First-principles data

Formula, Space group, Theory, Result
B4P3Bi, I-42m, GFN1-xTB (tight binding), conventional cell volume (Z = 2) 217.2 Å³
Al6MoTi4W, C2/m, r2SCAN+D3(BJ), unit cell volume 368.3 Å³; number of atoms in the cell 24
AsGaIn3P3, R3m, SevenNet-0 (machine-learned potential), "unit cell volume (hexagonal axes, 24 atoms) 618.3 Å³; volume per atom 25.76 Å³"
SrNbO2N, Ima2, r2SCAN+rVV10, unit-cell volume (20 atoms) 266.0 Å³
Ge9Si3Sn4, P3m1, MACE-MPA-0 (machine-learned potential), unit cell volume (16 atoms) 409.0 Å³; volume per atom 25.56 Å³
Rb5SbO5, C2, r²SCAN, unit cell volume 473.0 Å³; number of formula units Z 2
Sc4ZrN5, Immm, r²SCAN, unit cell volume (20 atoms) 229.8 Å³
LiB4, Immm, r²SCAN, unit cell volume (10 atoms) 70.20 Å³